DFT results

DFT (r2SCAN) gives bulk Pd₅Al a volume change on forming from the elements of -3.07 %, a heat of formation of -274.38 kJ/mol, an energy above competing phases of -31.80 kJ/mol, a Young's modulus of 148.600 GPa, a bulk modulus of 177.2 GPa and a shear modulus of 54.6 GPa. DFT (r2SCAN) gives NiSn with zinc occupying 1 out of 10 nickel sites and aluminum occupying 2 out of 10 tin sites (remark: it fails the test of stability) a volume change on forming from the elements of -7.47 %, a heat of formation of -0.240 eV/atom and an energy above competing phases of 0.095 eV/atom. DFT (r2SCAN) predicts that Cu₇In₃ with 6/28 of the Cu sublattice occupied by Au (remark: it fails the test of stability) has a volume change on forming from the elements of -8.37 %, a heat of formation of -0.0848 eV/atom and an energy above competing phases of 0.056 eV/atom. DFT (r2SCAN) predicts that PdAl2 with Bi on 7 of 14 Al sites (remark: it fails the test of stability) has a volume change on forming from the elements of -1.44 %, a heat of formation of -0.3522 eV/atom and an energy above competing phases of 0.2702 eV/atom. DFT (r2SCAN) gives CuGa₂ with silver occupying 1 out of 7 copper sites and tin occupying 3 out of 14 gallium sites (remark: it fails the test of stability) a volume change on forming from the elements of -5.82 %, a heat of formation of -0.00917 eV/atom and an energy above competing phases of 0.057 eV/atom. DFT (r2SCAN) gives AgAl with 2/10 of the Al sublattice occupied by Zn a volume change on forming from the elements of -0.19 %, a heat of formation of -0.0112 eV/atom and an energy above competing phases of 0.0142 eV/atom. DFT (r2SCAN) predicts that Cu₃Sn with silver occupying 6 out of 30 copper sites and antimony occupying 2 out of 10 tin sites (remark: it fails the test of stability) has a volume change on forming from the elements of -7.98 %, a heat of formation of 0.0343 eV/atom and an energy above competing phases of 0.055 eV/atom. DFT (r2SCAN) predicts that AgAl with 4/10 of the Al sublattice occupied by Zn has a volume change on forming from the elements of -0.204 %, a heat of formation of -0.00350 eV/atom and an energy above competing phases of 0.023 eV/atom. DFT (r2SCAN) gives Cu₁₀Sb₃ with 4/20 of the Cu sublattice occupied by Ag (remark: it fails the test of stability) a volume change on forming from the elements of -7.06 %, a heat of formation of 0.0981 eV/atom and an energy above competing phases of 0.098 eV/atom. DFT (r2SCAN) predicts that bulk CuSn has a volume change on forming from the elements of -4.72 %, a heat of formation of -10.00 kJ/mol and an energy above competing phases of -3.20 kJ/mol. DFT (r2SCAN) predicts that PdGa with 5/12 of the Ga sublattice occupied by In has a volume change on forming from the elements of -13.24 %, a heat of formation of -0.6113 eV/atom and an energy above competing phases of 0.0148 eV/atom. DFT (r2SCAN) gives bulk Ni₃Sn₂ a volume change on forming from the elements of -14.3 %, a heat of formation of -128.0 kJ/mol and an energy above competing phases of -18.5 kJ/mol. DFT (r2SCAN) gives CoAl a volume change on forming from the elements of -15.11 %, a heat of formation of -104.48 kJ/mol, an energy above competing phases of -48.18 kJ/mol, a Young's modulus of 284.400 GPa, a bulk modulus of 195.0 GPa and a shear modulus of 113.200 GPa. DFT (r2SCAN) gives Ni₃Ga₇ with iron occupying 2 out of 6 nickel sites and zinc occupying 7 out of 14 gallium sites (remark: it fails the test of stability) a volume change on forming from the elements of -3.47 %, a heat of formation of -0.0528 eV/atom and an energy above competing phases of 0.19 eV/atom. DFT (r2SCAN) gives AuSn₄ with 3/16 of the Sn sublattice occupied by Bi a volume change on forming from the elements of -1.93 %, a heat of formation of -0.0475 eV/atom and an energy above competing phases of 0.055 eV/atom. DFT (r2SCAN) gives Cu₇In₃ with platinum occupying 14 out of 28 copper sites and lead occupying 5 out of 12 indium sites (remark: it fails the test of stability) a volume change on forming from the elements of -7.96 %, a heat of formation of -0.240 eV/atom and an energy above competing phases of 0.081 eV/atom. DFT (r2SCAN) gives Au₇In₃ with 5/18 of the In sublattice occupied by Bi (remark: it fails the test of stability) a volume change on forming from the elements of -4.79 %, a heat of formation of -0.0994 eV/atom and an energy above competing phases of 0.0243 eV/atom. DFT (r2SCAN) predicts that Ni₃Sn₄ with platinum occupying 1 out of 9 nickel sites and indium occupying 1 out of 12 tin sites has a volume change on forming from the elements of -11.4 %, a heat of formation of -0.281 eV/atom and an energy above competing phases of 0.016 eV/atom. DFT (r2SCAN) gives bulk Pd₃In a volume change on forming from the elements of -10.07 %, a heat of formation of -197.68 kJ/mol, an energy above competing phases of -30.92 kJ/mol, a Young's modulus of 140.900 GPa, a bulk modulus of 161.3 GPa and a shear modulus of 52.0 GPa. DFT (r2SCAN) predicts that Ni2In with Ag on 6 of 16 Ni sites and Al on 2 of 8 In sites (remark: it fails the test of stability) has a volume change on forming from the elements of -10.77 %, a heat of formation of -0.0750 eV/atom and an energy above competing phases of 0.1648 eV/atom. DFT (r2SCAN) gives NiSn with copper occupying 2 out of 10 nickel sites and aluminum occupying 2 out of 10 tin sites (remark: it fails the test of stability) a volume change on forming from the elements of -7.25 %, a heat of formation of -0.2212 eV/atom and an energy above competing phases of 0.0882 eV/atom. DFT (r2SCAN) predicts that AuPb3 with Zn on 3 of 8 Au sites (remark: it fails the test of stability) has a volume change on forming from the elements of -0.0574 %, a heat of formation of -0.00481 eV/atom and an energy above competing phases of 0.052 eV/atom. DFT (r2SCAN) predicts that AgIn₂ with 5/16 of the In sublattice occupied by Al (remark: it fails the test of stability) has a volume change on forming from the elements of -1.02 %, a heat of formation of 0.0245 eV/atom and an energy above competing phases of 0.061 eV/atom. DFT (r2SCAN) gives Au5Sn with Zn on 2 of 20 Au sites and Sb on 1 of 4 Sn sites (remark: it fails the test of stability) a volume change on forming from the elements of 0.0985 %, a heat of formation of -0.0472 eV/atom and an energy above competing phases of 0.055 eV/atom. DFT (r2SCAN) predicts that Pd₂Al₃ with 4/8 of the Pd sublattice occupied by Zn has a volume change on forming from the elements of 5.78 %, a heat of formation of -0.3617 eV/atom and an energy above competing phases of 0.0447 eV/atom. DFT (r2SCAN) gives Pd₂In₃ with iron occupying 3 out of 8 palladium sites and tin occupying 6 out of 12 indium sites (remark: it fails the test of stability) a volume change on forming from the elements of -7.22 %, a heat of formation of -0.2265 eV/atom and an energy above competing phases of 0.1252 eV/atom. DFT (r2SCAN) gives Cu₆Sn₅ with 4/12 of the Cu sublattice occupied by Pd a volume change on forming from the elements of -6.37 %, a heat of formation of -0.241 eV/atom and an energy above competing phases of -0.0034 eV/atom. DFT (r2SCAN) predicts that Pt₁₃In₉ with 4/9 of the In sublattice occupied by Al has a volume change on forming from the elements of -7.18 %, a heat of formation of -0.701 eV/atom and an energy above competing phases of 0.069 eV/atom. DFT (r2SCAN) predicts that bulk Cu₂Sb has a volume change on forming from the elements of -11.1 %, a heat of formation of 8.58 kJ/mol, an energy above competing phases of 8.7 kJ/mol, a Young's modulus of 108 GPa, a bulk modulus of 102 GPa and a shear modulus of 41 GPa. DFT (r2SCAN) predicts that Ni3Sn with In on 3 of 6 Sn sites has a volume change on forming from the elements of -13.9 %, a heat of formation of -0.110 eV/atom and an energy above competing phases of 0.029 eV/atom. DFT (r2SCAN) gives NiGa with 2/10 of the Ga sublattice occupied by Al a volume change on forming from the elements of -18.3 %, a heat of formation of -0.426 eV/atom and an energy above competing phases of 0.030 eV/atom. DFT (r2SCAN) gives Ni₁₃In₉ with 6/13 of the Ni sublattice occupied by Ag a volume change on forming from the elements of -10.6 %, a heat of formation of -0.0668 eV/atom and an energy above competing phases of 0.095 eV/atom.